[r²SCAN+rVV10] C18H18O4S2 (C2): energy above hull (E_hull) = 179 meV/atom, energy of cohesion = 4.93 eV atom⁻¹, theoretical density = 1.50 g cm⁻³
[r²SCAN+rVV10 shifted to the HSE06 gap] C₉H₁₄BrNO (Cc): n(0) = 1.72, ε∞ = 2.96, 589 nm refractive index = 1.75, Δn (long-wavelength limit) = 0.134, optical anisotropy Δn (589 nm) = 0.158, Abbe number = 34
[r²SCAN with HSE06 band edges] clinopyroxene magnesium metagermanate, V_Ge center, in the growth that favours it most (remark: further charges may be stable): energy of formation for net charge -4 with the electron chemical potential at the VBM = 18.27 eV
[r²SCAN+SOC] Na₂TeO₃ (disodium tellurite) (P2₁/c), free carriers (electrons): S at carrier concentration 1e+18 cm⁻³ and T = 600 K = -673 uV/K, S at carrier concentration 1e+19 cm⁻³ and T = 600 K = -475 uV/K, S at carrier concentration 1e+20 cm⁻³ and T = 600 K = -280 uV/K, S at carrier concentration 1e+21 cm⁻³ and T = 600 K = -106 uV/K
[r²SCAN] Co₄LiO₈ (R3̄m): shear modulus μ = 36 GPa, Young's modulus = 93 GPa
[r²SCAN+rVV10] Pnma CaSnO₃(100) grown on F4̄3m AlSb(110): W_sep = 1.51 J/m², shortest film–substrate distance = 1.74 Å, interface dipole = -0.320 eV
[HSE] C5H10BrN3O (P-1): theoretical bandgap energy = 3.48 eV
[SevenNet-0 (machine-learned potential)] ordered Mg₀.₂₅Cd₀.₅Zn₀.₂₅Te (R3m): volume = 34.2 Å3/atom
[r²SCAN] Ba3Er2O5Cl2 (I4/mmm) (remark: has imaginary modes): ε∞ = 3.63, refractive index (RI) = 1.90, n_max − n_min = 0.018, normal-incidence reflectivity from ε∞ = 0.097, electronic part of the polarisability (αel) = 26.6 Å³ per formula unit, maximum polar LO phonon wavenumber = 736 1/cm
[r²SCAN] As₂Rh₂Sr (I4/mmm): 4d-projected electron count per Rh site in the occupied bands = 8.2, normalized first moment of the occupied Rh 4d projected density of states about EF = -3.38 eV, 4s-projected electron count per As site in the occupied bands = 1.7, normalized first moment of the occupied As 4s projected density of states about EF = -12.08 eV, 4p-projected electron count per As site in the occupied bands = 3.8, normalized first moment of the occupied As 4p projected density of states about EF = -4.38 eV
[r²SCAN] Mg₀.₈₇₅Cr₀.₁₂₅O (Fm3̄m), random-alloy phase: E_f = -2.79 eV atom⁻¹
[r²SCAN] Cu₃IrSn₄Sr₂ (P4̄m2): volume = 22.2 Å3/atom